compound  space group  theory  result
monoclinic Ag4AuZn10  C2/m  r2SCAN  energy above hull 84 meV/atom; cohesive energy 1.97 eV/atom; states at Fermi level 0.29 per eV per atom; unenhanced Sommerfeld coefficient 10.1 mJ/(mol K²); density 8.78 g/cm³; formation energy with spin-orbit coupling -0.003 eV/atom
Ca3VN3  Cmcm  r²SCAN, quasi-harmonic to first order, at constant pressure, with the electrons' part, if any  heat capacity at constant pressure at 300 K by r2SCAN 142.8 J/(mol K)